DFT results

- Heusler-type Mn3Si: PBEsol unit cell volume 171.0 Å³, number of formula units Z 4, volume per atom 10.69 Å³
- Ti3Si (space group Pmmn): r2SCAN+D3(BJ)+SOC unit cell volume 120.9 Å³, number of atoms in the cell 8
- Nb2LiNaBr12 (space group Pc): PET-OMat-S+D3(BJ) (machine-learned potential) unit cell volume 923.4 Å³, number of atoms in the cell 32
- Au2SbCuIn2 (space group P-4m2): PBEsol unit cell volume 131.8 Å³, number of formula units Z 1, volume per atom 21.96 Å³
- Ga4NAs3 (space group P3m1): PET-MAD-S 1.6 (machine-learned potential) unit cell volume (8 atoms) 158.2 Å³
- RhAgZnH6 (space group F-43m): MS2 unit cell volume (Z = 4) 290.9 Å³
- MoW2S6 (space group Cm): PBE+D3(BJ) unit cell volume 311.5 Å³, number of atoms in the cell 18, volume per atom 17.31 Å³
- 3R-MoSSe (space group R3m): LDA unit cell volume (hexagonal axes) 162.9 Å³, number of formula units Z 3
- LaOH (space group F-43m): HSE12 unit cell volume 179.9 Å³, number of atoms in the cell 12
- In3LuO6 (space group R32): r2SCAN unit cell volume (hexagonal axes) 1555 Å³, number of formula units Z 12
- Cu3AgPd2 (space group P4/mmm): PBEsol unit cell volume (6 atoms) 79.80 Å³, volume per atom 13.30 Å³
- Mg3Zr4 (space group I4/mmm): PET-MAD-S 1.6 (machine-learned potential) unit cell volume 325.2 Å³, number of formula units Z 2
- In4PAsSb2 (space group R3m): PBEsol unit cell volume (hexagonal axes) 735.3 Å³, number of formula units Z 3
- Co3Zn (space group R-3m): PBEsol unit cell volume (hexagonal axes, Z = 3) 131.6 Å³
- Cu3Zn3As4O16 (space group P21/c): r2SCAN+U unit cell volume 624.5 Å³, number of formula units Z 2
- PdNi2Se4 (space group Cmmm): PBEsol unit cell volume 239.9 Å³, number of formula units Z 2, volume per atom 17.14 Å³
- Ca4P2O (space group I4/mmm): LDA unit cell volume (14 atoms) 286.7 Å³
- HfSeTe (space group P-3m1): rev-vdW-DF2 unit cell volume (Z = 2) 164.7 Å³, volume per atom 27.46 Å³
- cubic ZrMgF6: mBEEF unit cell volume 506.4 Å³, number of atoms in the cell 32
- MgMnFeS3 (space group P3m1): r2SCAN+rVV10 unit cell volume 100.4 Å³, number of formula units Z 1
- NiPtLa (space group Imma): r2SCAN unit cell volume (12 atoms) 218.8 Å³, volume per atom 18.23 Å³
- PtNiTi6 (space group Pm-3): LDA unit cell volume 115.9 Å³, number of formula units Z 1
- RhFeAs (space group Pnma): r2SCAN unit cell volume (12 atoms) 172.3 Å³
- Mo8W (space group I4/mmm): r2SCAN unit cell volume 282.1 Å³, number of atoms in the cell 18